[r2SCAN] BaGeO3 in P212121: refractive index for light polarized along the a axis = 1.756, n (E ∥ b) = 1.755, refractive index for light polarized along the c axis = 1.748 [experiment: BaGeO3 (hexagonal): refractive index 1.726 (at 589 nm, greatest principal value)]